Computed values

orthorhombic AsInSe (space group Pnma) by hybrid DFT (HSE06) => computed bandgap 1.25 eV
tetragonal Be2Se2TeZn (space group I-4m2) by DFT (PBEsol) => min. optical phonon freq. at Γ (imag. as negative) 79.94 1/cm, mean clamped-ion dielectric constant 7.030, isotropically averaged refractive index n(λ → ∞) 2.651, birefringence Δn (ne − no) 0.014
ZrPd7Sb2 (space group I4/mmm) by DFT (r2SCAN) => worst-axis resistivity scaling figure of merit ρ0 × λ 40.6 ×10⁻¹⁶ Ω m²
tetragonal OPSbSr4 (space group I4mm) by r²SCAN and r²SCAN+rVV10 => no 2.612, refractive index nc (E ∥ c) 2.547
monoclinic CaNi2O4 (space group P2/c) by r²SCAN+U => number of 3d electrons per nickel atom in filled states 8.1, normalized first moment of the occupied Ni 3d projected density of states about the VBM -3.56 eV, number of 2p electrons per oxygen atom in filled states 5.1, normalized first moment of the occupied O 2p projected density of states about the VBM -3.26 eV
monoclinic La7PtRh4 (space group Cm) by DFT (r2SCAN) => worst-axis resistivity scaling figure of merit ρ0 × λ 28.6 ×10⁻¹⁶ Ω m²
LaCu6P2 (space group P4/mmm) by DFT (r2SCAN) => elastic tensor component C11 213 GPa, elastic tensor component C12 31.9 GPa, elastic tensor component C13 100 GPa, elastic tensor component C33 132 GPa, elastic tensor component C44 52.9 GPa, elastic tensor component C66 31.1 GPa
trigonal AcAs2Li3 (space group P-3m1) by WC => reciprocal of the direction-averaged inverse hole effective mass 0.353 m₀
triclinic C18H13Br (space group P-1) by r²SCAN+rVV10 => ratio of bulk modulus to shear modulus 2.63, longitudinal wave speed cL 3.23 km s⁻¹, shear wave velocity 1.62 km s⁻¹, Debye-averaged speed of sound 1.82 km s⁻¹, Debye temperature (ΘD) 250 K, lower limit of lattice thermal conductivity 0.76 W m⁻¹ K⁻¹
orthorhombic NH4Al(CO3)(OH)2 (space group Pnma), positive charge carriers (holes) by r²SCAN+SOC (remark: The holes are so heavy that they may hop rather than move in bands, which the calculation assumes) => S (900 K, doping 1e+18 cm⁻³) 807 μV/K, S (900 K, doping 1e+19 cm⁻³) 609 μV/K, S (900 K, doping 1e+20 cm⁻³) 411 μV/K, S (900 K, doping 1e+21 cm⁻³) 212 μV/K
orthorhombic BaGeSe3 (space group Cmce) by r²SCAN+rVV10 => number of 5p electrons per barium atom in filled states 6.0, normalized first moment of the occupied Ba 5p projected density of states about the VBM -12.68 eV, number of 4s electrons per germanium atom in filled states 1.3, normalized first moment of the occupied Ge 4s projected density of states about the VBM -9.34 eV, number of 4p electrons per germanium atom in filled states 2.2, number of 4p electrons per selenium atom in filled states 4.7
ZnRh2Se4 (space group Fd-3m), Al on Zn's site by r²SCAN with HSE06 band edges => (+/0) donor level above the valence band 1.11 eV, (+/0) donor level below the conduction band 0.22 eV
orthorhombic CaO5Se2 (space group Pbca), N(O), direct coordinates 0.24 0.13 0.77, Wyckoff symbol 8c by r²SCAN with HSE06 band edges => FWHM at 300 K of the luminescence from electron capture by a centre of charge 0 0.62 eV
Ni3Ir (space group Pnma) by DFT (r2SCAN) => cell volume per atom 11.7 Å3/atom
Cu2ZnSiTe2Se2 (space group Fmm2), (111) surface, ending in half a plane of Zn over Te, from the bulk band edges by hybrid DFT (HSE06) => CBM depth below vacuum 3.83 eV
orthorhombic OSSrZn (space group Cmc21) by DFT (r2SCAN) => frequency of the most intense IR-active phonon 213 1/cm, intensity of the strongest IR band 412 km/mol, IR intensity summed over all modes 1828 km/mol, highest infrared-active longitudinal optical mode frequency 604 1/cm